Calculations on Va$_{Se}$ in Tb$_3$ONSe$_2$ (C2/m) (crystallographic site 4i, (x, y, z) = (0.37, 0, 0.53)) with r2SCAN with HSE06 band edges (remark: further charges may be stable) yield an unpaired electron number in the q = +2 state of 0.00, an unpaired electron number in the q = +1 state of 1 and an unpaired electron number in the q = 0 state of 0.00. Calculations on Li$_{Zn}$ in spinel ZnGa$_2$O$_4$ with r2SCAN with HSE06 band edges yield an unpaired electron number in the q = +1 state of 0.00, an unpaired electron number in the q = 0 state of 1 and an unpaired electron number in the q = -1 state of 0.00. With r2SCAN with HSE06 band edges, we obtain for Nb on W's site in Mg3WN4 (Pmn21) an unpaired electron number in the q = +3 state of 0.00, an unpaired electron number in the q = +2 state of 1, an unpaired electron number in the q = 0 state of 1 and an unpaired electron number in the q = -1 state of 0.00. With r2SCAN with HSE06 band edges, we obtain for interstitial N in BeGeN2 (I-42d) an unpaired electron number in the q = +2 state of 1, an unpaired electron number in the q = +1 state of 2, an unpaired electron number in the q = 0 state of 1 and an unpaired electron number in the q = -1 state of 0.00. With r2SCAN+rVV10 with HSE06 band edges, we obtain for a vanadium-for-copper substitution in La$_3$Cu$_3$Bi$_4$ (I-43d) (remark: further charges may be stable) an unpaired electron number in the q = 0 state of 4 and an unpaired electron number in the q = -1 state of 5. With r2SCAN with HSE06 band edges, we obtain for In$_{Cd}$ in Cd$_3$BeS$_4$ (P-43m) (remark: further charges may be stable) an unpaired electron number in the q = +1 state of 0.00 and an unpaired electron number in the q = 0 state of 1. Calculations on Au$_{Sn}$ in tetragonal rutile SnO$_2$ with r2SCAN with HSE06 band edges (remark: further charges may be stable) yield an unpaired electron number in the q = +1 state of 0.00 and an unpaired electron number in the q = 0 state of 1. Calculations on Y$_{W}$ in WO$_3$ (P2$_1$/c) with r2SCAN with HSE06 band edges yield an unpaired electron number in the q = +2 state of 1, an unpaired electron number in the q = 0 state of 1, an unpaired electron number in the q = -1 state of 0.00 and an unpaired electron number in the q = -3 state of 0.00.